We ran r2SCAN+D3(BJ) on Rb2SnBrClI4 [I4mm] and found that its volume of the conventional unit cell (18 atoms) is 700.6 Å³ and its volume per atom is 38.92 Å³.
When Ga2PSb [R3m, #160] is calculated with HISS, the cell volume (hexagonal axes) is 575.6 Å³, the number of formula units Z is 6 and the volume per atom is 23.99 Å³.